Computed values

Calculations on C3H5N9 (P-1) with r2SCAN+rVV10 shifted to the HSE06 gap yield an onset of direct absorption at 1 per μm of 5.17 eV, a theoretical onset above band gap of 0.64 eV, an onset of direct absorption at 10 per μm of 5.35 eV, a direct absorption at 589 nm of 0.00 per μm and an efficiency of an ideal solar cell 0.5 μm thick by direct absorption of 0.0 %. With r2SCAN with HSE06 band edges, we obtain for Co on Mo's site in Y2Mo4O15 (P21/c) (site 4e at 0.12 0.1 0.16) a transition level above valence band (+2/+1) of 1.20 eV, a transition level below conduction band (+2/+1) of 3.60 eV, a transition level above valence band (+1/0) of 1.68 eV, a transition level below conduction band (+1/0) of 3.12 eV, a transition level above valence band (0/-1) of 2.10 eV and a transition level below conduction band (0/-1) of 2.70 eV. With r2SCAN with HSE06 band edges, we obtain for a missing O atom in Ba2LaO6Sb (R-3) (remark: further charges may be stable) a zero phonon line (electron capture at charge +1) of 2.98 eV, a relaxation energy (electron capture at charge +1) of 1.27 eV, a mean phonon energy (electron capture at charge +1) of 52 meV, a lower bound on the Huang Rhys factor (electron capture at charge +1) of 24.2, a classical barrier to nonradiative capture (electron capture at charge +1) of 0.58 eV and an emission peak if radiative (electron capture at charge +1) of 1.71 eV. With DFT (r2SCAN), we obtain for lithium orthogermanate (Li4GeO4) (Cmcm) an elastic constant (C44) of 58.6 GPa, an elastic constant (C55) of 50.7 GPa and an elastic constant (C66) of 47.2 GPa.